First-principles data

Q: What does HSE06 give for an interstitial iron atom (Fe(i)) in melt-quenched amorphous ZrO (atomic ratio Zr:O = 33.3:66.7) (remark: this method failed its lab check; a learned potential made the glass)?
A: The standard deviation of the (+3/+2) charge transition level above the VBM across sites is 0.32 eV, the standard deviation of the (+2/+1) charge transition level above the VBM across sites is 0.08 eV and the standard deviation of the (+1/0) charge transition level above the VBM across sites is 0.09 eV.

Task: estimate the HSE06+SOC result for n-type conduction in Zn7P10 (space group #43).
Answer: peak relaxation-time-normalized power factor at 300 K 9.2 ×10¹⁰ W/(m K² s) and peak relaxation-time-normalized power factor at 600 K 18 ×10¹⁰ W/(m K² s)

Q: What does r2SCAN give for HfCo4B4 (space group #142) (remark: the magnetic order is undecided)?
A: The net magnetic moment μ is 0.00 Bohr magnetons per atom.

Task: estimate the TM result for N substituting for C in Zr4C2O (space group P-1) (1 in 10).
Answer: electronic density of states near the Fermi level (within about 0.4 eV) 0.357 states/eV per atom

Q: What does r2SCAN+rVV10 give for Cs2LiTlBi2 (space group #72)?
A: The D(EF) with spin-orbit interaction is 0.26 per eV per atom.

Task: estimate the r2SCAN result for Sr2Au6ZnSn (space group #12).
Answer: D(EF) 0.30 per eV per atom

Task: estimate the r2SCAN+U result for CuVO(SeO3)2 (space group #14).
Answer: formation energy -1.31 eV/atom

Task: estimate the r2SCAN result for LiYHf2N4 (space group #63).
Answer: binding energy per atom relative to free atoms (SOC included) 6.38 eV/atom

Task: estimate the r2SCAN and r2SCAN+rVV10 result for AgIn4GaSe8 (space group #111).
Answer: highest polar LO phonon frequency 254 cm^-1

Task: estimate the HSE06+SOC result for p-type carriers in Sr2Ge3O8 (space group #12).
Answer: peak relaxation-time-normalized power factor at 300 K 19 ×10¹⁰ W/(m K² s), peak relaxation-time-normalized power factor at 600 K 23 ×10¹⁰ W/(m K² s) and peak relaxation-time-normalized power factor at 900 K 24 ×10¹⁰ W/(m K² s)

Task: estimate the r2SCAN+rVV10 with HSE06 band edges result for triclinic HfZrO4(101) [baddeleyite (-101)] deposited on orthorhombic Rb2P3(111).
Answer: valence-band offset (HfZrO4 minus Rb2P3) -3.47 eV and conduction-band offset (HfZrO4 minus Rb2P3) 0.54 eV

Task: estimate the r2SCAN result for Zn3Ge7P6 (space group P-42m).
Answer: calculated energy band gap 0.36 eV

Q: What does r2SCAN give for Y2Au4ZnGa3 (space group P-4m2)?
A: The D(EF) is 0.45 per eV per atom.

Q: What does r2SCAN+SOC give for olivine-type Mg2SiS4 (space group #62)?
A: The magnitude of the valence-band spin splitting is 0.00 meV, the VB spin-splitting coefficient α is 0.00 eV Å, the spin-splitting energy ΔE (CB) is 0.00 meV and the CB spin-splitting coefficient α is 0.00 eV Å.

Q: What does r2SCAN give for Ca2MnSb2 (space group #36)?
A: The mean atomic spin moment of manganese including its induced spin density is 4.8 μB.

Task: estimate the r2SCAN+rVV10 result for SrSn2Se4 (space group #62).
Answer: Vzz(Sr) 1.91 ×10²¹ V/m², electric field gradient asymmetry η at the strontium nucleus 0.57, Sr quadrupolar coupling magnitude 14.1 MHz and highest-frequency Sr NQR line 2.29 MHz

Task: estimate the r2SCAN result for Sc3PdNi2 (space group #123).
Answer: formation energy -0.63 eV/atom

Q: What does r2SCAN give for TaMoW2 (space group Fm-3m)?
A: The electronic density of states near the Fermi level (within about 0.2 eV) is 0.389 states/eV per atom, the modulus of rigidity (Hill average) is 119.2 GPa, the Young's modulus (Voigt–Reuss–Hill average) is 312.9 GPa, the C11 is 472.3 GPa, the C12 is 182.4 GPa and the C44 is 104.5 GPa.

Task: estimate the HSE06 result for Pd14InBi (space group #123).
Answer: calculated energy band gap 0.00 eV

Q: What does r2SCAN give for NaMgZnF6 (space group P42nm)?
A: The μ_0M_s is 0.11 T and the spin polarisation P(EF) is -100 %.

Q: What does AM05 give for a neutral tungsten monovacancy (V(W)) in ZrTiW2Si8 (space group #21) (24-atom simulation cell)?
A: The electronic density of states near the Fermi level (within about 0.4 eV) is 0.313 states/eV per atom.

Q: What does HSE06 give for KHf3V8O24 (space group #1)?
A: The mass per unit volume is 4.45 g/cm^3 and the decomposition energy ΔEd (compound minus competing phases) is 59 meV per atom.

Task: estimate the r2SCAN result for Ta4AlC2As (space group #187).
Answer: formation energy -0.59 eV/atom

Task: estimate the SCAN result for CrAlGa3 (space group #166) (remark: doubtful: the cell and its end members may not have kept one structure).
Answer: energy relative to the composition-weighted average of CrGa4 and CrAl4 in their Im-3m forms -1.379 meV per atom

Q: What does r2SCAN+SOC give for La2ZrS5 (space group #62)?
A: The Seebeck tensor component Sbb at 900 K without doping is 44 μV K⁻¹ and the c-axis Seebeck coefficient αc (undoped, T = 900 K) is 145 μV K⁻¹.

Task: estimate the r2SCAN+rVV10 result for bcc Li(110) on a hexagonal AlN(11-20) substrate, coincidence cell 2.
Answer: shortest interatomic distance across the interface 1.92 angstrom and interfacial dipole energy -0.423 eV

Task: estimate the r2SCAN result for Li6MoN4 (space group P42/nmc).
Answer: E_hull 0.0 meV per atom, cohesive energy 3.98 eV/atom and mass per unit volume 3.00 g/cm^3

Task: estimate the r2SCAN result for L12 NbRh3.
Answer: phonon contribution to the Helmholtz free energy (T = 50 K) 32 meV per atom, phonon contribution to the Helmholtz free energy (T = 100 K) 29 meV per atom, phonon contribution to the Helmholtz free energy (T = 200 K) 13 meV per atom, phonon contribution to the Helmholtz free energy (T = 298 K) -14 meV per atom, phonon contribution to the Helmholtz free energy (T = 600 K) -141 meV per atom and phonon contribution to the Helmholtz free energy (T = 1000 K) -368 meV per atom

Q: What does r2SCAN+rVV10 give for AgTeSe3 (space group #12)?
A: The C11 is 33.0 GPa, the C12 is 23.2 GPa, the C13 is 7.8 GPa, the C22 is 78.1 GPa, the C23 is 23.5 GPa and the C33 is 43.3 GPa.

Task: estimate the r2SCAN+rVV10 result for C4H16In2N2Sb2Se7 (space group #15).
Answer: in-plane effective electron mass m*e,∥ 0.78 m_e, electron density-of-states effective mass 2.7 m_e, effective density of states for electrons at T = 300 K 1.1e+20 cm^-3, energy separation between the two lowest conduction bands 0.16 eV, hole effective mass 2.5 m_e and mh* (∥ layers) 2.3 m_e

Task: estimate the r2SCAN result for Y2Ti(AsF6)4F6 (space group #2).
Answer: largest {hkl} Wulff area fraction 79 %

Task: estimate the r2SCAN result for CuSi (space group #62).
Answer: R(450 nm) 65 %, R(550 nm) 63 %, R(633 nm) 58 % and R(650 nm) 57 %